Simulation summary

compound  symmetry  method  result
wurtzite MgSe  P63mc  PBEsol on HSE06 bands+SOC  electron mobility at 300 K (mean over directions) 295.1 cm²/(V s); electron mobility at 300 K (in the basal plane) 304.9 cm²/(V s); electron mobility at 300 K (along c) 275.6 cm²/(V s); electron mobility at 300 K (along the stress) 304.9 cm²/(V s); electron mobility at 300 K (across the stress, on average) 290.2 cm²/(V s); hole mobility at 300 K (mean over directions) 17.78 cm²/(V s)
MAX-phase CGaZr₂  -  optB88-vdW  volume 17.2 Å³/atom